DFT results

Crystal  Symmetry  Theory  Unscreened Drude plasma energy [eV]  Lowest bare plasma energy over all polarisations [eV]  Lowest plasmon energy [eV]  Fraction of incident sunlight absorbed by an opaque specimen [%]  Visible transmittance T_vis at a film thickness of 10 nm [%]  Energy width ΔE of the hyperbolic window [eV]
AlRhHf  Pnma  r²SCAN  3.66  2.90  17.09  43  23  0.00